* C9Rb (P6/mmm): r2SCAN −ΔE for reaction with Mg(s) 0.00 eV per Mg atom, weight gain in the first step of magnesium uptake 0.0 %
* LiPd4Cd8 (I4/mmm): r2SCAN (remark: the crystal is unstable) −ΔE for reaction with Mg(s) 1.19 eV per Mg atom